Calculated properties

[r²SCAN+rVV10] InGa3Te4 (#186): average Bader volume per In atom = 25.7 Å³, average Bader volume per Ga atom = 20.5 Å³, average Bader volume per Te atom = 41.5 Å³
[r²SCAN+rVV10] C5H6N4O3 (#14): average Bader volume per C atom = 6.5 Å³, average Bader volume per H atom = 3.8 Å³, average Bader volume per O atom = 15.8 Å³, average Bader volume per N atom = 12.6 Å³
[r²SCAN] Sr2Ni3AuSb4 (#115): average Bader volume per Sr atom = 18.7 Å³, average Bader volume per Ni atom = 16.5 Å³, average Bader volume per Au atom = 24.5 Å³, average Bader volume per Sb atom = 26.5 Å³
[r²SCAN] PtAuSn2 (P-3m1): average Bader volume per Pt atom = 22.5 Å³, average Bader volume per Au atom = 23.3 Å³, average Bader volume per Sn atom = 20.1 Å³